Simulation summary

1. C2Cl4N3P [Cmcm, #63], under an applied pressure of 2 GPa: HSE06+D3 longest distance from P to its first shell of neighbours 1.607 Å, change in volume -13.46 %